Crystal, Symmetry, Case, lab value, Functional, Remark, Result
K3La(PO4)2, P21/m, -, -, DFT (r2SCAN), -, minimum P–O interatomic distance 1.52 Å; minimum La–O interatomic distance 2.39 Å; minimum K–O interatomic distance 2.68 Å
AlP3Sr3, Cmce, "Al interstitial, growth conditions most conducive to defect formation", -, r2SCAN+rVV10 with HSE06 band edges, -, ΔEf(q = +3) with the Fermi energy at the VBM -1.28 eV; ΔEf(q = +1) with the Fermi energy at the VBM 1.24 eV
PtTeS/In2Se3-tet bilayer, -, -, -, r2SCAN+rVV10, "unreliable, as it has next to no gap", binding energy Eb 14.2 meV Å⁻²; interlayer distance 3.27 Å; potential step due to the interface dipole 0.277 eV
(101) FeN2 surface, Pnnm, "outermost layer N, subsurface Fe", -, DFT (r2SCAN), -, change in distance of the outermost N atoms from the slab midplane on relaxation 0.24 Å
Ca3InMg, Cmcm, -, -, DFT (r2SCAN), -, "real permittivity ε′ at 633 nm -6.8; optical dielectric constant (imaginary part, 633 nm) 8.3"
ordered Ga0.4Al0.6P, I-4m2, at 3 GPa, -, HISS, without LO-TO splitting, highest optical phonon frequency at Γ 510 cm⁻¹
CuMg2Cl6, C2/m, -, -, r2SCAN+U+rVV10, -, mean local plus induced spin moment per Cu atom 1 μ_B
AgAl5Ga6, C2/m, -, -, DFT (r2SCAN), -, principal EFG component Vzz at the Ag site -2.44 ×10²¹ V/m²; EFG asymmetry parameter η at the Ag site 0.27
Zn3O2(CO3), C2, -, -, r2SCAN+rVV10, -, formation enthalpy -1.6 eV atom⁻¹
O12UY6, R-3, -, -, DFT (r2SCAN), -, formation enthalpy -3.8 eV atom⁻¹
α-ClCs, -, -, -, r2SCAN+rVV10 and r2SCAN, -, electron Fröhlich parameter αe 4.23; e⁻ polaron binding energy 92 meV; electron polaron mass 1.7 mₑ; αh 8.06; effective longitudinal optical phonon frequency 21 meV
(10-10) 8H-SZn surface, -, "outermost layer a half-occupied layer of Zn2S2, subsurface Zn3S3, from the bulk band edges", SZn (phase not stated): surface electron affinity 3.9 eV (300 K), hybrid DFT (HSE06), -, surface electron affinity (EA) 3.6 eV
MgYPd5P2, P4/mmm, "neutral Mg vacancy, 36-atom cell, from the pure elements", -, r2SCAN+rVV10, -, E_f 3.0 eV
Ca4Hf4O11, Pm, at 300 K, -, DFT (r2SCAN), -, phonon frequency below which 50% of the heat is carried 56 cm⁻¹; phonon frequency below which 90% of the heat is carried 235 cm⁻¹
CoLa2Ru2, Immm, -, -, DFT (r2SCAN), -, bare conduction-electron plasma energy Ep 3.78 eV; lowest principal unscreened plasma frequency 3.37 eV; lowest plasmon excitation energy 10.06 eV; total solar absorptance of an opaque surface 41 %; VLT (10 nm film) 18 %; hyperbolic bandwidth 0.00 eV
Ba3Ir2LaO9, P6_3/mmc, -, -, DFT (r2SCAN), -, formation enthalpy -2.3 eV atom⁻¹
Ir5Mo, Cmmm, -, -, DFT (r2SCAN), -, bare conduction-electron plasma energy Ep 6.11 eV; lowest principal unscreened plasma frequency 4.99 eV; lowest plasmon excitation energy 13.78 eV; −ε1/ε2 at 633 nm 0.33; total solar absorptance of an opaque surface 26 %; VLT (10 nm film) 8 %
AlCrFe14, P4/mmm, -, -, DFT (r2SCAN), -, density of states at the Fermi energy 0.60 per eV per atom
NbNiSn, P6_3/mmc, -, -, DFT (r2SCAN), -, atomic volume 16 Å^3/atom
Cd2SeTe2Zn, Cmc2_1, vacant Zn site, -, r2SCAN+rVV10 with HSE06 band edges, further charges may be stable, (1-/2-) CTL above the VBM 0.72 eV; (1-/2-) CTL below the CBM 1.03 eV
O9Sr3W2, C2/c, "F-on-O substitution, Wyckoff site 8f, x = 0.12, y = 0.48, z = 0.91", -, r2SCAN with HSE06 band edges, further charges may be stable, unpaired electron count at charge +1 0.00; unpaired electron count at charge 0 1
SrY7, Fm-3m, -, -, DFT (r2SCAN), -, minimum Sr–Y interatomic distance 3.70 Å; shortest Y–Y distance 3.70 Å
LuInO3, Ibca, -, LuInO3 (P63cm): density 8.3 g/cm³, hybrid DFT (HSE06), -, computed min. direct gap 3.60 eV; computed SOC-corrected band gap 3.60 eV; mass per unit volume 8.27 g/cm^3; formation energy with respect to competing phases 27 meV/atom
As2GaNi7Sb2, I4/mmm, -, -, DFT (r2SCAN), -, principal EFG component Vzz at the Ga site -0.81 ×10²¹ V/m²; EFG asymmetry parameter η at the Ga site 0.00; Ga quadrupolar coupling magnitude 3.34 MHz; highest ν_NQR(Ga) 1.67 MHz; principal EFG component Vzz at the Sb site 3.84 ×10²¹ V/m²; EFG asymmetry parameter η at the Sb site 0.00